Simulation summary

optB86b-vdW run on Y6ZnAg (space group I4/mmm) finished: cell volume V (Z = 2) = 435.6 Å³
r²SCAN run on Sr2TiTaO6 (space group I4/m, no. 87) finished: cell volume V (20 atoms) = 250.6 Å³
r²SCAN run on W5Ta (space group P4/mmm) finished: cell volume V = 97.55 Å³, number of formula units Z = 1
PET-OMat-S (machine-learned potential) run on Cr2As (space group Fm-3m, no. 225) (remark: not the ground state) finished: cell volume V = 188.5 Å³, number of formula units Z = 4
r²SCAN run on Cs4Pb9 (space group I4mm, no. 107) finished: cell volume V = 1241 Å³, number of formula units Z = 2
r²SCAN run on YRhIn5 (space group P4/mmm, no. 123) finished: cell volume V (Z = 1) = 159.7 Å³, volume per atom = 22.81 Å³
r2SCAN+rVV10 run on CaV2O6 (calcium metavanadate) (space group C2/m, no. 12) finished: cell volume V (Z = 2) = 217.1 Å³
r²SCAN run on Ca2AgCuAs2 (space group P-6m2) finished: cell volume V (Z = 1) = 127.5 Å³